DFT results

formula, symmetry, case, functional, remark, charge-state transition level (+2/0) referenced to the VBM [eV]
quartz (silica), P3₂21, C_Si-V_O associate, PBE0, C_Si–v_O(+2) may not be converged; C_Si–v_O(0) may not be converged; C_Si–v_O(0) has rearranged away from the named sites, 4.17